- PbC4NH5S2 (space group P-1): r²SCAN shifted to the HSE06 gap + spin-orbit coupling energy at which direct absorption first reaches 1 per micrometre 2.84 eV, calculated onset–gap separation (E_onset − E_gap) 0.15 eV, energy at which direct absorption first reaches 10 per micrometre 2.94 eV, direct optical absorption coefficient α at λ = 589 nm 0.00 per μm, maximum theoretical PV efficiency for a 0.5-micrometer-thick absorber (direct absorption only) 6.1 %
- BaF6Sn2 (space group #15): r²SCAN shifted to the HSE06 gap energy at which direct absorption first reaches 1 per micrometre 4.66 eV, calculated onset–gap separation (E_onset − E_gap) 0.35 eV, energy at which direct absorption first reaches 10 per micrometre 4.74 eV, direct optical absorption coefficient α at λ = 589 nm 0.00 per μm, maximum theoretical PV efficiency for a 0.5-micrometer-thick absorber (direct absorption only) 0.0 %
- CaO6TeV (space group #163): r²SCAN shifted to the HSE06 gap energy at which direct absorption first reaches 1 per micrometre 3.01 eV, calculated onset–gap separation (E_onset − E_gap) 0.12 eV, energy at which direct absorption first reaches 10 per micrometre 3.73 eV, direct optical absorption coefficient α at λ = 589 nm 0.00 per μm, maximum theoretical PV efficiency for a 0.5-micrometer-thick absorber (direct absorption only) 3.8 %
- beta-Zn2V2O7 (space group C2/m): r²SCAN shifted to the HSE06 gap energy at which direct absorption first reaches 1 per micrometre 3.81 eV, calculated onset–gap separation (E_onset − E_gap) 0.23 eV, energy at which direct absorption first reaches 10 per micrometre 3.87 eV, direct optical absorption coefficient α at λ = 589 nm 0.00 per μm, maximum theoretical PV efficiency for a 0.5-micrometer-thick absorber (direct absorption only) 0.2 %
- O7STeTh (space group #14): r²SCAN shifted to the HSE06 gap energy at which direct absorption first reaches 1 per micrometre 5.90 eV, calculated onset–gap separation (E_onset − E_gap) 0.06 eV, energy at which direct absorption first reaches 10 per micrometre 6.04 eV, direct optical absorption coefficient α at λ = 589 nm 0.00 per μm, maximum theoretical PV efficiency for a 0.5-micrometer-thick absorber (direct absorption only) 0.0 %
- Bi2O6S (space group #15): r²SCAN shifted to the HSE06 gap energy at which direct absorption first reaches 1 per micrometre 4.45 eV, calculated onset–gap separation (E_onset − E_gap) 0.41 eV, energy at which direct absorption first reaches 10 per micrometre 4.75 eV, direct optical absorption coefficient α at λ = 589 nm 0.00 per μm, maximum theoretical PV efficiency for a 0.5-micrometer-thick absorber (direct absorption only) 0.0 %
- CaFeMg14O16 (space group #47): r²SCAN+U shifted to the HSE06 gap energy at which direct absorption first reaches 1 per micrometre 4.68 eV, calculated onset–gap separation (E_onset − E_gap) 1.32 eV, energy at which direct absorption first reaches 10 per micrometre 6.18 eV, direct optical absorption coefficient α at λ = 589 nm 0.00 per μm, maximum theoretical PV efficiency for a 0.5-micrometer-thick absorber (direct absorption only) 0.0 %
- KNiO4Pa (space group #74): r²SCAN+U shifted to the HSE06 gap energy at which direct absorption first reaches 1 per micrometre 4.70 eV, calculated onset–gap separation (E_onset − E_gap) 0.15 eV, energy at which direct absorption first reaches 10 per micrometre 5.03 eV, direct optical absorption coefficient α at λ = 589 nm 0.00 per μm, maximum theoretical PV efficiency for a 0.5-micrometer-thick absorber (direct absorption only) 0.0 %
- lithium indium sulfide (space group #33): r²SCAN shifted to the HSE06 gap energy at which direct absorption first reaches 1 per micrometre 3.34 eV, calculated onset–gap separation (E_onset − E_gap) 0.02 eV, energy at which direct absorption first reaches 10 per micrometre 4.00 eV, direct optical absorption coefficient α at λ = 589 nm 0.00 per μm, maximum theoretical PV efficiency for a 0.5-micrometer-thick absorber (direct absorption only) 2.0 %
- N8O6P6Ra3 (space group #147): r²SCAN shifted to the HSE06 gap energy at which direct absorption first reaches 1 per micrometre 6.47 eV, calculated onset–gap separation (E_onset − E_gap) 0.59 eV, energy at which direct absorption first reaches 10 per micrometre 7.12 eV, direct optical absorption coefficient α at λ = 589 nm 0.00 per μm, maximum theoretical PV efficiency for a 0.5-micrometer-thick absorber (direct absorption only) 0.0 %
- LiBaHoS3 (space group Cmcm): r²SCAN shifted to the HSE06 gap (remark: 4f levels left out) energy at which direct absorption first reaches 1 per micrometre 3.25 eV, calculated onset–gap separation (E_onset − E_gap) 0.53 eV, energy at which direct absorption first reaches 10 per micrometre 4.33 eV, direct optical absorption coefficient α at λ = 589 nm 0.00 per μm, maximum theoretical PV efficiency for a 0.5-micrometer-thick absorber (direct absorption only) 2.3 %
- H4PdRb2 (space group #136): r²SCAN shifted to the HSE06 gap energy at which direct absorption first reaches 1 per micrometre 4.48 eV, calculated onset–gap separation (E_onset − E_gap) 0.15 eV, energy at which direct absorption first reaches 10 per micrometre 4.69 eV, direct optical absorption coefficient α at λ = 589 nm 0.00 per μm, maximum theoretical PV efficiency for a 0.5-micrometer-thick absorber (direct absorption only) 0.0 %
- CsSe3TbZn (space group #63): r²SCAN+rVV10 shifted to the HSE06 gap (remark: 4f levels left out) energy at which direct absorption first reaches 1 per micrometre 3.13 eV, calculated onset–gap separation (E_onset − E_gap) 0.15 eV, energy at which direct absorption first reaches 10 per micrometre 3.69 eV, direct optical absorption coefficient α at λ = 589 nm 0.00 per μm, maximum theoretical PV efficiency for a 0.5-micrometer-thick absorber (direct absorption only) 3.0 %
- BiClF8 (space group #2): r²SCAN+rVV10 shifted to the HSE06 gap energy at which direct absorption first reaches 1 per micrometre 4.54 eV, calculated onset–gap separation (E_onset − E_gap) 0.20 eV, energy at which direct absorption first reaches 10 per micrometre 5.49 eV, direct optical absorption coefficient α at λ = 589 nm 0.00 per μm, maximum theoretical PV efficiency for a 0.5-micrometer-thick absorber (direct absorption only) 0.0 %
- monocalcium silicate (space group #11): r²SCAN shifted to the HSE06 gap energy at which direct absorption first reaches 1 per micrometre 6.86 eV, calculated onset–gap separation (E_onset − E_gap) 0.60 eV, energy at which direct absorption first reaches 10 per micrometre 7.85 eV, direct optical absorption coefficient α at λ = 589 nm 0.00 per μm, maximum theoretical PV efficiency for a 0.5-micrometer-thick absorber (direct absorption only) 0.0 %
- CsGdCr2O8 (space group P-3m1): r²SCAN shifted to the HSE06 gap energy at which direct absorption first reaches 1 per micrometre 4.16 eV, calculated onset–gap separation (E_onset − E_gap) 0.11 eV, energy at which direct absorption first reaches 10 per micrometre 4.23 eV, direct optical absorption coefficient α at λ = 589 nm 0.00 per μm, maximum theoretical PV efficiency for a 0.5-micrometer-thick absorber (direct absorption only) 0.0 %
- Cs3K3MgF8 (space group R-3m): r²SCAN shifted to the HSE06 gap energy at which direct absorption first reaches 1 per micrometre 6.91 eV, calculated onset–gap separation (E_onset − E_gap) 0.33 eV, energy at which direct absorption first reaches 10 per micrometre 9.21 eV, direct optical absorption coefficient α at λ = 589 nm 0.00 per μm, maximum theoretical PV efficiency for a 0.5-micrometer-thick absorber (direct absorption only) 0.0 %
- CuS4Y2 (space group #14): r²SCAN shifted to the HSE06 gap energy at which direct absorption first reaches 1 per micrometre 2.76 eV, calculated onset–gap separation (E_onset − E_gap) 0.07 eV, energy at which direct absorption first reaches 10 per micrometre 3.04 eV, direct optical absorption coefficient α at λ = 589 nm 0.00 per μm, maximum theoretical PV efficiency for a 0.5-micrometer-thick absorber (direct absorption only) 7.4 %
- hilgardite-1A (Ca2B5O9Cl·H2O) (space group P1): r²SCAN shifted to the HSE06 gap energy at which direct absorption first reaches 1 per micrometre 7.66 eV, calculated onset–gap separation (E_onset − E_gap) 0.74 eV, energy at which direct absorption first reaches 10 per micrometre 8.31 eV, direct optical absorption coefficient α at λ = 589 nm 0.00 per μm, maximum theoretical PV efficiency for a 0.5-micrometer-thick absorber (direct absorption only) 0.0 %
- F9KNi2Ra2 (space group #160): r²SCAN+U shifted to the HSE06 gap energy at which direct absorption first reaches 1 per micrometre 6.43 eV, calculated onset–gap separation (E_onset − E_gap) 0.11 eV, energy at which direct absorption first reaches 10 per micrometre 6.73 eV, direct optical absorption coefficient α at λ = 589 nm 0.00 per μm, maximum theoretical PV efficiency for a 0.5-micrometer-thick absorber (direct absorption only) 0.0 %
- CsCm(SeO4)2 (space group #147): r²SCAN shifted to the HSE06 gap energy at which direct absorption first reaches 1 per micrometre 5.76 eV, calculated onset–gap separation (E_onset − E_gap) 0.19 eV, energy at which direct absorption first reaches 10 per micrometre 6.45 eV, direct optical absorption coefficient α at λ = 589 nm 0.00 per μm, maximum theoretical PV efficiency for a 0.5-micrometer-thick absorber (direct absorption only) 0.0 %
- Cl4GeMn (space group #12): r²SCAN+U+rVV10 shifted to the HSE06 gap energy at which direct absorption first reaches 1 per micrometre 4.49 eV, calculated onset–gap separation (E_onset − E_gap) 0.45 eV, energy at which direct absorption first reaches 10 per micrometre 4.60 eV, direct optical absorption coefficient α at λ = 589 nm 0.00 per μm, maximum theoretical PV efficiency for a 0.5-micrometer-thick absorber (direct absorption only) 0.0 %
- barium orthothiosilicate (space group #62): r²SCAN+rVV10 shifted to the HSE06 gap energy at which direct absorption first reaches 1 per micrometre 4.28 eV, calculated onset–gap separation (E_onset − E_gap) 0.20 eV, energy at which direct absorption first reaches 10 per micrometre 4.57 eV, direct optical absorption coefficient α at λ = 589 nm 0.00 per μm, maximum theoretical PV efficiency for a 0.5-micrometer-thick absorber (direct absorption only) 0.0 %
- F2Na2S2Sn (space group #12): r²SCAN shifted to the HSE06 gap energy at which direct absorption first reaches 1 per micrometre 3.50 eV, calculated onset–gap separation (E_onset − E_gap) 0.79 eV, energy at which direct absorption first reaches 10 per micrometre 4.63 eV, direct optical absorption coefficient α at λ = 589 nm 0.00 per μm, maximum theoretical PV efficiency for a 0.5-micrometer-thick absorber (direct absorption only) 1.4 %